Simulation summary

According to r2SCAN+rVV10, C₇H₈N₂O (C2/c) has a conventional cell volume (Z = 8) of 1290 Å³. At the GFN1-xTB (tight binding) level, Ag₆ZnCl₈ (Fm3̄m) shows a unit cell volume of 1347 Å³ and a number of atoms in the cell of 60. According to r2SCAN+rVV10, CsBSe₃ (Cc) has a unit-cell volume (Z = 4) of 569.8 Å³. At the EAM (force field) level, Pb₃Al (Pm3̄m) shows a unit cell volume of 109.5 Å³ and a number of formula units Z of 1. According to r2SCAN+rVV10, Al₃CoSc₃Si₂ (P6̄2m) has a conventional cell volume of 146.9 Å³ and a number of formula units Z of 1. At the MEAM (force field) level, Ni₂FeMn (I4̄m2) (remark: not the ground state) shows a volume of the unit cell of 92.75 Å³ and a number of formula units Z of 2. According to r2SCAN+U, SrCrO(AsO4) (C2/c) has a unit cell volume (32 atoms) of 404.2 Å³ and a volume per atom of 12.63 Å³. According to DFT-PBE, HgCdAsI (R3m) has a cell volume (hexagonal axes, 12 atoms) of 424.6 Å³.